First-principles data

1. CaLaSe2 (#123): PBEsol+SOC mean atomic volume 26.4 Å³ per atom
2. LiOsO2F2 (#14): r2SCAN hole effective mass along [001] 0.94 mₑ, m_h* along b 9.2 mₑ
3. amorphous Sn0.67Ge0.18Zn0.09Al0.06O1.88: r2SCAN+rVV10 (remark: a learned potential made the glass) harmonic specific heat at 500 K 0.487 J/g·K, harmonic specific heat at 600 K 0.504 J/g·K
4. orthorhombic La3TaO7 (110) with a trigonal PtSe2 (0001) overlayer: r2SCAN+rVV10 shortest nearest-neighbor distance across the interface 2.71 Å, interface dipole 0.81 eV
5. Ag2In2Te3S (C2): r2SCAN+SOC (remark: The undoped crystal's own electrons and holes change the coefficient by 10 μV/K or more up to 10¹⁸ per cm³ at 600 K and up to 10¹⁹ at 900 K, and the second set's often at heavier doping and lower temperature too. Those values, of which some even have their sign reversed, hang on the gap, and on giving electrons and holes the same relaxation time. r2SCAN usually makes a gap too narrow. HSE06 gives these bands a gap of 0.94 eV) electrical conductivity divided by relaxation time (undoped, third-best conducting axis, 300 K) 3e-05 ×10¹⁸ per Ω m s, electrical conductivity divided by relaxation time (undoped, third-best conducting axis, 600 K) 0.015 ×10¹⁸ per Ω m s, electrical conductivity divided by relaxation time (undoped, third-best conducting axis, 900 K) 0.16 ×10¹⁸ per Ω m s
6. LiSb3O8 (#14): r2SCAN effective electron mass m*_e (∥ [10−1]) 0.32 mₑ, electron effective mass m* along a direction tilted 29° from the reciprocal axis a* 0.36 mₑ, electron mass parallel to the b-axis 0.40 mₑ
7. GdLaCuO4 (I4/mmm), random alloy: r2SCAN mixing energy 7.9 meV per atom, regular-solution interaction parameter 0.110 eV per shared site, net magnetic spin moment μ_spin 0.00 μB per atom, crystallographic density D_x 7.40 g cm⁻³, volume expansion relative to Vegard's rule 0.2 %
8. Tb4Bi3 (I-43d): r2SCAN+rVV10 plasma frequency ω_p 1.44 eV, Fermi velocity v_F (rms) 2.01 ×10⁵ m/s, bulk resistivity × electron mean free path 53.8 ×10⁻¹⁶ Ω m², current spin polarisation P 34 %
9. ordered Sr0.5Ca0.5AuSb (#164): r2SCAN+rVV10 Au–Sb nearest-neighbor distance 2.70 Å, Ca–Au nearest-neighbor distance 3.29 Å, Sr–Sb nearest-neighbor distance 3.44 Å
10. amorphous Si74Al19B7 oxide: r2SCAN (remark: a learned potential made the glass) ε(0) 4.27
11. PrGdCu2O2S2 (#99): r2SCAN formation energy from the elements -2.18 eV/atom
12. Sr4ZnAl (#123): PBEsol formation energy from the elements -0.10 eV/atom